- Al₂MgSe₂S₂ (P4̄): DFT (PBEsol) unit cell volume (Z = 2) 325.8 Å³
- Al₅PtTi (P4/mmm): r2SCAN meta-GGA volume of the unit cell 114.2 Å³, number of formula units Z 1